monoclinic SnPbGe3Si3 (space group No. 6) / DFT (PBEsol) / volume of the unit cell (Z = 1): 198.3 Å³
orthorhombic VP2O7 (space group No. 24) / r²SCAN+U / unit cell volume: 514.8 Å³ / number of formula units Z: 4 / volume per atom: 12.87 Å³
monoclinic Y3Sb2Se (space group No. 12) / DFT (PBEsol) / unit cell volume: 321.7 Å³ / number of atoms in the cell: 12 / volume per atom: 26.81 Å³
HfTiSe4 (space group P21) / MS0 / unit cell volume: 266.8 Å³ / number of formula units Z: 2
Pb6Se5S (space group P-62m) / MACE-MPA-0 (machine-learned potential) / cell volume V: 360.0 Å³ / number of formula units Z: 1
Ta2V3Mo4 (space group C2/m) / DFT (r2SCAN) / unit cell volume: 276.1 Å³ / number of formula units Z: 2
trigonal LiScB2C2 (space group No. 164) / DFT (r2SCAN) / unit cell volume (6 atoms): 50.16 Å³ / volume per atom: 8.360 Å³
triclinic In3GaBi4S4 (space group No. 1) / BEEF-vdW / unit cell volume: 394.5 Å³ / number of formula units Z: 1 / volume per atom: 32.87 Å³
TaSSe (space group R3m) / optB88-vdW / cell volume V (hexagonal axes, 9 atoms): 191.2 Å³
trigonal Mg2Hg2SSe3 (space group No. 156) / vdW-DF3-opt1 / unit cell volume: 214.7 Å³ / number of formula units Z: 1 / volume per atom: 26.83 Å³
SrTiO3 (space group P4mm) / DFT (PBEsol) / cell volume V (Z = 1): 59.19 Å³
rhombohedral TiW2Se6 (space group No. 148) / DFT (LDA) / conventional cell volume (hexagonal axes, 27 atoms): 523.6 Å³ / volume per atom: 19.39 Å³
monoclinic PtNi3GeSi3 (space group No. 6) / r²SCAN+rVV10 / unit cell volume (Z = 1): 103.9 Å³ / volume per atom: 12.98 Å³
tetragonal SrHg3Ga (space group No. 107) / r²SCAN+D3(BJ) / conventional cell volume (Z = 2): 247.9 Å³ / volume per atom: 24.79 Å³
orthorhombic CaMnO2Cl (space group No. 63) / r²SCAN+U / conventional cell volume (20 atoms): 335.4 Å³
Ru4Zn3NiP4 (space group P-43m) / BEEF-vdW / unit cell volume: 172.5 Å³ / number of formula units Z: 1
Mn3Pd4Al (space group I4/mmm) / DFT (r2SCAN) / unit cell volume (16 atoms): 234.9 Å³ / volume per atom: 14.68 Å³
tetragonal HfGeO4 (space group No. 141) / DFT (r2SCAN) / volume of the conventional unit cell (Z = 4): 276.5 Å³
InGa3Se4 (space group P3m1) / revPBE+D3(BJ) / cell volume (8 atoms): 206.8 Å³
Hf2Ti4AuSb (space group Pm) / SG4 / unit cell volume (Z = 1): 142.6 Å³ / volume per atom: 17.83 Å³
TiW8 (space group I4/mmm) / MACE-MPA-0 (machine-learned potential) / unit-cell volume (Z = 2): 288.8 Å³
orthorhombic LuZr2N3 (space group No. 71) / DFT (r2SCAN) / unit cell volume: 148.3 Å³ / number of formula units Z: 2 / volume per atom: 12.36 Å³
monoclinic Y2IrSe5 (space group No. 11) / r²SCAN+rVV10 / cell volume V (Z = 2): 359.8 Å³
tetragonal La2IrPdAu (space group No. 129) / DFT (r2SCAN) / volume of the conventional unit cell: 242.5 Å³ / number of atoms in the cell: 10